{"compound": "bismuth scandium oxide (Bi3ScO6)", "space_group": "R-3", "system": "mobile electrons", "method": "HSE06 with spin–orbit coupling", "Seebeck coefficient at 300 K (doping 1e+18 per cm³) [μV/K]": -586, "Seebeck coefficient at 300 K (doping 1e+19 per cm³) [μV/K]": -388, "Seebeck coefficient at 300 K (doping 1e+20 per cm³) [μV/K]": -197, "Seebeck coefficient at 300 K (doping 1e+21 per cm³) [μV/K]": -64}
{"compound": "antiperovskite Sr3SnO", "space_group": "Pm-3m", "system": "+1.2% biaxial strain in the (001) plane", "method": "r2SCAN+SOC", "energy relative to the unstrained cell [meV/atom]": 2.536, "mean in-plane stress, positive in tension [GPa]": 1.215}